Calculated properties

CuInSiTe4 (space group I-4)
functional: r2SCAN+rVV10
average frequency weighted by the Cu partial VDOS: 125 cm⁻¹
average frequency weighted by the In partial VDOS: 116 cm⁻¹
average frequency weighted by the Si partial VDOS: 315 cm⁻¹
average frequency weighted by the Te partial VDOS: 107 cm⁻¹

Hg₃CdTe₄ (space group Pmn2₁)
functional: r2SCAN+rVV10
average frequency weighted by the Hg partial VDOS: 58 cm⁻¹
average frequency weighted by the Cd partial VDOS: 93 cm⁻¹
average frequency weighted by the Te partial VDOS: 108 cm⁻¹

YFe₃ (space group P6₃/mmc)
functional: r2SCAN
average frequency weighted by the Y partial VDOS: 146 cm⁻¹
average frequency weighted by the Fe partial VDOS: 178 cm⁻¹

Heusler Ru₂ZrSn
functional: r2SCAN
mean vibrational frequency: 176 cm⁻¹
Debye characteristic temperature from the first moment of the phonon spectrum: 338 K
maximum phonon gap width Δω_max: 0 cm⁻¹
zero-point vibrational energy (ZPVE): 32.8 meV atom⁻¹
constant-volume specific heat (Cv, 298 K): 0.227 J/g·K